{"formula": "V2In4Fe8SrO24", "sg": "P-3m1, #164", "xc": "r2SCAN+U", "gain of a spin spiral over the lowest collinear order [meV per magnetic atom]": 10.9, "twist of the spin spiral [° per nm]": 360, "period of the spin spiral [Å]": 10, "angle from collinear of the spiral's nearest spins that turn [°]": 60}
{"formula": "Hf4Zr4CN", "sg": "C2/m", "xc": "HSE12s", "density of states within about 0.2 eV of the Fermi level [states/eV per atom]": 0.625}
{"formula": "Hf5S6Te4", "sg": "P3m1, #156", "case": "phosphorus-for-sulfur substitution (site 2 of 6), 1 in 18", "xc": "DFT-LDA", "remark": "doubtful: it includes the strain energy of another functional's geometry", "substitution energy [eV]": 2.59}
{"formula": "In4BSb5", "sg": "Imm2, #44", "case": "+1% biaxial strain in the (001) plane", "xc": "HSE03", "computed band gap [eV]": 0.00}